{"compound": "SiAlTiOx glass (Si:Al:Ti = 78:12:10)", "method": "DFT (r2SCAN)", "remark": "a learned potential made the glass", "formation energy [eV/atom]": -2.934}
{"compound": "amorphous Ge30Si15Se49.5S5.5", "method": "r²SCAN+D3", "remark": "a learned potential made the glass", "formation energy [eV/atom]": -0.232}
{"compound": "Ga–Ge–Te–S glass (7 at.% Ga, 21 at.% Ge, 29.5 at.% Te and 42.5 at.% S)", "method": "r²SCAN+D3", "remark": "a learned potential made the glass", "formation energy [eV/atom]": -0.220}